Bi2In3Sb4S12Cl3 (C2/m)
functional: r2SCAN+rVV10
net moment: 0.00 μB per atom

orthorhombic FrGdGeS₄ (P2₁2₁2₁)
functional: r2SCAN+rVV10
net moment: 0.00 μB per atom

orthorhombic HfZr₂VN₄ (Pmmm)
functional: DFT-PBEsol
net moment: 0.13 μB per atom

tetragonal Ni₂MnSi (I4̄m2)
functional: DFT-r2SCAN
net moment: 0.00 μB per atom

rhombohedral ScHf₂Fe₉ (R3̄m), +1.5% (0001) biaxial strain
functional: DFT-r2SCAN
net moment: 1.49 μB per atom

Nb7O12F9 (R3)
functional: r2SCAN+rVV10
remark: the magnetic order is undecided
net moment: 0.00 μB per atom

trigonal Sn₂Sb₂Se₅ (P3̄m1)
functional: optB86b-vdW
net moment: 0.00 μB per atom

monoclinic Mn₂Ge₃O₈ (C2/m)
functional: r2SCAN+U
net moment: 0.00 μB per atom